Computed values

optB88-vdW predicts that a (110) slab of LaCa (parent-cubic {100} orientation, thickness of about 10 Å, with replacement of the outermost calcium by lithium) has a work function of 2.27 eV.

r2SCAN meta-GGA predicts that Zr3PdAl3Ge2 (P-62m) has a bulk modulus (K) of 131 GPa.